According to r2SCAN, B2Er3Ni7 [P63/mmc] has a unit cell volume (24 atoms) of 306.2 Å³.
At the r2SCAN level, MoSi3Ti4 [Cmmm] shows a unit cell volume (16 atoms) of 236.2 Å³.
At the r2SCAN level, INaO6Pb2 [Fm-3m] shows a unit cell volume (40 atoms) of 544.4 Å³.
At the LDA level, GaNaO8W2 [P-3m1] shows a conventional cell volume of 166.0 Å³, a number of atoms in the cell of 12 and a volume per atom of 13.83 Å³.
According to PBEsol, GaGeMo3Nb3 [R3] has a volume of the conventional unit cell (hexagonal axes, Z = 3) of 376.6 Å³.
At the r2SCAN level, C5Mo2Sc2Zr [R3m] shows a cell volume (hexagonal axes, 30 atoms) of 345.3 Å³.
According to r2SCAN, In3N4Ta9 [P-31m] has a unit cell volume (32 atoms) of 490.6 Å³ and a volume per atom of 15.33 Å³.
At the optB86b-vdW level, BaPbTeIF [P4/nmm] shows a conventional cell volume (Z = 2) of 318.9 Å³.
At the r2SCAN level, Ag2Ca5Pt2 [Cmce] shows a conventional cell volume (Z = 4) of 931.3 Å³.
At the PBE level, HfNbO8Ti2 [P-4m2] shows a unit cell volume (Z = 1) of 127.4 Å³.
At the rev-vdW-DF2 level, AuCl4Ga [P-1] shows a unit cell volume (Z = 2) of 334.8 Å³.
According to HSE06+D3, zirconium nitride fluoride (ZrNF) [P4/nmm] has a unit cell volume of 77.10 Å³ and a number of atoms in the cell of 6.